{"formula": "cubic TaB", "sg": "Fm3̄m, no. 225", "xc": "PET-OMat-S (machine-learned potential)", "volume of the unit cell [Å³]": 97.17, "number of formula units Z": 4, "volume per atom [Å³]": 12.15}
{"formula": "cubic CuAl₃", "sg": "Pm3̄m, no. 221", "xc": "PET-OMAD-S (machine-learned potential)", "volume of the unit cell [Å³]": 58.83, "number of formula units Z": 1}
{"formula": "Th4C3N", "sg": "Pm-3m", "xc": "r2SCAN", "volume of the unit cell (8 atoms) [Å³]": 151.0}
{"formula": "trigonal Hf₃GaPbB₃", "sg": "P321, no. 150", "xc": "r2SCAN", "volume of the unit cell [Å³]": 720.0, "number of formula units Z": 6}
{"formula": "orthorhombic Ba₄AsBr₅", "sg": "Immm, no. 71", "xc": "HSE06", "volume of the unit cell (20 atoms) [Å³]": 818.2}
{"formula": "RuCoSi2", "sg": "P4/mmm", "xc": "PBEsol", "volume of the unit cell (4 atoms) [Å³]": 45.67, "volume per atom [Å³]": 11.42}
{"formula": "monoclinic Al₄P₂AsSb", "sg": "Cm, no. 8", "xc": "r2SCAN", "volume of the unit cell [Å³]": 370.5, "number of atoms in the cell": 16}
{"formula": "LiMn3(HSeO3)6(SeO3)2", "sg": "R-3", "xc": "r²SCAN+U", "volume of the unit cell (hexagonal axes) [Å³]": 1606, "number of atoms in the cell": 126, "volume per atom [Å³]": 12.75}